Within r²SCAN, rhombohedral Pt$_9$Sr$_2$Y (space group No. 166) is found to have a mean imaginary part of the interband dielectric function from 800 to 2500 nm of 45.
Within r²SCAN, orthorhombic AgGa$_2$Y (space group No. 62) is found to have a mean imaginary part of the interband dielectric function from 800 to 2500 nm of 33.
Within r²SCAN, orthorhombic Al$_7$Cu$_5$Hf (space group No. 44) is found to have a mean imaginary part of the interband dielectric function from 800 to 2500 nm of 45.
monoclinic IrNi$_2$Sr$_2$ (space group No. 15) was studied in r²SCAN, where its mean imaginary part of the interband dielectric function from 800 to 2500 nm equals 27.
monoclinic BiSc$_6$Sn$_2$Te$_3$ (space group No. 12) was studied in r²SCAN+rVV10, where its mean imaginary part of the interband dielectric function from 800 to 2500 nm equals 13.
Within r²SCAN+rVV10, monoclinic Nb$_2$NiTe$_6$ (space group No. 12) is found to have a mean imaginary part of the interband dielectric function from 800 to 2500 nm of 14.
Within r²SCAN, orthorhombic Au$_5$GePd$_6$ (space group No. 71) is found to have a mean imaginary part of the interband dielectric function from 800 to 2500 nm of 36.
monoclinic Ge$_4$La$_3$Zn$_2$ (space group No. 12) was studied in r²SCAN, where its mean imaginary part of the interband dielectric function from 800 to 2500 nm equals 31.
Within r²SCAN, Sc5CBi2Sb (space group P4/mmm) is found to have a mean imaginary part of the interband dielectric function from 800 to 2500 nm of 18.
Within r²SCAN, Sr4Pd5PtP6 (space group Immm) is found to have a mean imaginary part of the interband dielectric function from 800 to 2500 nm of 19.
Within r²SCAN, tetragonal InNSc$_2$Zr (space group No. 123) is found to have a mean imaginary part of the interband dielectric function from 800 to 2500 nm of 9.2.
tetragonal Au$_4$Sr (space group No. 139) was studied in r²SCAN, where its mean imaginary part of the interband dielectric function from 800 to 2500 nm equals 28.